orthorhombic Y5As4Te (Immm, no. 71)
functional: r²SCAN+rVV10
modulus of rigidity (G): 55 GPa
E-modulus: 135 GPa

hexagonal Nd4NiSi3O13 (P63, no. 173)
functional: r2SCAN
modulus of rigidity (G): 57 GPa
E-modulus: 150 GPa

MnTaO4 (P-1)
functional: r2SCAN
modulus of rigidity (G): 82 GPa
E-modulus: 212 GPa

orthorhombic BaCuGa3 (Cmcm, no. 63)
functional: r2SCAN
modulus of rigidity (G): 31.1 GPa
E-modulus: 79.3 GPa
lateral contraction ratio ν: 0.28
ρ_calc: 6.41 g/cm3
modulus of hydrostatic compression: 58.9 GPa
Ranganathan–Ostoja-Starzewski anisotropy index: 1.5

Hf6Ni16Si7 (Fm-3m)
functional: r2SCAN
modulus of rigidity (G): 117 GPa
E-modulus: 296 GPa
lateral contraction ratio ν: 0.27
ρ_calc: 10.1 g/cm3
modulus of hydrostatic compression: 215 GPa
Ranganathan–Ostoja-Starzewski anisotropy index: 0.01

CaZnP (C2/m)
functional: r2SCAN
modulus of rigidity (G): 33.6 GPa
E-modulus: 85.5 GPa
lateral contraction ratio ν: 0.27
ρ_calc: 3.58 g/cm3
modulus of hydrostatic compression: 61.9 GPa
Ranganathan–Ostoja-Starzewski anisotropy index: 0.96

tetragonal YMgSn (I4/mmm, no. 139)
functional: r2SCAN
modulus of rigidity (G): 42.5 GPa
E-modulus: 104 GPa
lateral contraction ratio ν: 0.22
ρ_calc: 5.02 g/cm3
modulus of hydrostatic compression: 61.4 GPa
Ranganathan–Ostoja-Starzewski anisotropy index: 0.56

rhombohedral Ca3Mg7Al2 (R-3m, no. 166)
functional: r2SCAN
modulus of rigidity (G): 19.2 GPa
E-modulus: 48.9 GPa
lateral contraction ratio ν: 0.27
ρ_calc: 1.85 g/cm3
modulus of hydrostatic compression: 35.7 GPa